inverse spinel diiron nickel tetraoxide (Imma, No. 74) by PBEsol -> formation enthalpy -1.2 eV per atom [measured: NiFe2O4 (Fd-3m): formation enthalpy = -1.6057 eV/atom (298 K)]
DyLi3Sb2 (P-3m1, No. 164), Sb interstitial (Sb_{i}), under the most favorable growth conditions for the defect by r2SCAN with HSE06 band edges (remark: further charges may be stable) -> formation energy for EF in the middle of the band gap 3.41 eV
V2MoFe (Fm-3m) by r²SCAN -> calculated density 8.196 g/cc, average nearest-neighbor distance 2.556 Å, a 5.902 Å, Mo-site bond length averaged over the 8 nearest neighbours 2.556 Å
NiMn3Hf2 (R-3m, No. 166) by r²SCAN -> net magnetic moment μ 1.3 μB per atom
lithium ozonide (LiO3) (Imm2, No. 44), (010)-oriented surface, 12.4 Å thick by LDA -> D(E) averaged from about 0.2 eV below to about 0.2 eV above EF 0.193 states/eV per atom
LiNbGa2 (P4/mmm) by r²SCAN -> calculated density 6.61 g/cc, decomposition energy ΔEd (compound minus competing phases) 61 meV per atom, energy of cohesion 3.76 eV per atom, density of states at the Fermi level 0.23 per eV per atom
Al8Ag3Ba3 (Immm, No. 71) by r²SCAN -> occupation n_5p per Ba atom 6.0, occupied Ba 5p band centre relative to EF -13.92 eV, occupation n_4d per Ag atom 9.8, occupied Ag 4d band centre relative to EF -5.72 eV, occupation n_3p per Al atom 2.5, occupied Al 3p band centre relative to EF -2.93 eV
interface of HgxCd1−xS (x = 0.625) with MgSe grown on Hg0.625Cd0.375S(001) by HSE06+SOC -> conduction-band edge of MgSe above that of Hg0.625Cd0.375S 1.950 eV, valence-band edge of Hg0.625Cd0.375S above that of MgSe 0.653 eV, calculated band gap Eg of Hg0.625Cd0.375S 0.927 eV, calculated band gap Eg of MgSe 3.530 eV